Q: What does r²SCAN give for intermetallic W2FeRh9 (P4/mmm, No. 123)?
A: The magnetic moment is 0.00 μB per formula unit.

Task: estimate the rVV10 result for intermetallic MnCoNi4 (Pmm2, No. 25) (remark: another spin order may be lower).
Answer: magnetic moment 7.02 μB per formula unit

Q: What does r²SCAN give for Mn1 O32 S7 Te8 (P1, No. 1) (remark: the magnetic order is undecided)?
A: The magnetic moment is 3.00 μB per formula unit.

Task: estimate the HSEsol result for Br1 Mn2 P1 (Cm, No. 8).
Answer: magnetic moment 0.00 μB per formula unit

Q: What does r²SCAN give for TbAgPb (P63mc) (remark: 4f moments left out)?
A: The magnetic moment is 0.00 μB per formula unit.

Task: estimate the r2SCAN+rVV10 result for Lu2Ta2W3Re2 (I4/mmm).
Answer: magnetic moment 0.00 μB per formula unit

Q: What does rev-vdW-DF2 give for VSn4S8Se2 (P3m1) (remark: another spin order may be lower)?
A: The magnetic moment is 1.02 μB per formula unit.

Q: What does HSE06 give for Be1 K2 O8 S2 (P-4, No. 81)?
A: The magnetic moment is 0.00 μB per formula unit.

Q: What does HSE06+D3 give for In2 O10 Te2 Zn1 (Pbcn, No. 60)?
A: The magnetic moment is 0.00 μB per formula unit.

Task: estimate the r²SCAN result for potassium palladium iodide (KPdI3) (P2/m, No. 10).
Answer: magnetic moment 0.00 μB per formula unit

Q: What does r2SCAN+rVV10 give for LiAuIn2Se4 (C2/m)?
A: The magnetic moment is 0.00 μB per formula unit.

Q: What does r2SCAN+U give for Li3V2O5 (Fddd)?
A: The magnetic moment is 0.00 μB per formula unit.